DFT results

When PbSb2Si (#160) is calculated with DFT-LDA, the unit cell volume (hexagonal axes) is 399.7 Å³ and the number of formula units Z is 3.

When BeHg3Te4 (#215) is calculated with GGA-PBEsol, the unit cell volume (8 atoms) is 247.0 Å³.

When Cu3GdP3 (#194) is calculated with PBE+U, the unit cell volume (14 atoms) is 244.4 Å³.

We ran rev-vdW-DF2 on Ge2Au2Te5 (P-3m1) and found that its unit cell volume (9 atoms) is 231.5 Å³ and its volume per atom is 25.73 Å³.

We ran DFT-LDA on Os2P2NF (Pc) and found that its unit cell volume (12 atoms) is 151.8 Å³.

We ran DFT-LDA on B2 AgMg (#221) and found that its unit cell volume (Z = 1) is 33.77 Å³.

We ran PET-MAD-S 1.6 (machine-learned potential) on MgCN2 (magnesium carbodiimide) (#166) and found that its unit cell volume (hexagonal axes, 12 atoms) is 130.6 Å³ and its volume per atom is 10.89 Å³.

When GeO6Si2 (#5) is calculated with DFT-LDA, the unit cell volume is 217.9 Å³ and the number of atoms in the cell is 18.

We ran PET-OMAD-S (machine-learned potential) on Pb4Sn4Se2Te3S3 (Pm) and found that its unit cell volume is 465.0 Å³ and its number of formula units Z is 1.

We ran HSE on CrO6V4 (#1) and found that its unit cell volume is 110.2 Å³ and its number of atoms in the cell is 11.

When B2Co2Hf (#139) is calculated with BEEF-vdW, the unit cell volume (10 atoms) is 101.7 Å³.

We ran GGA-PBE on AuO4V (#15) and found that its unit cell volume (24 atoms) is 427.2 Å³.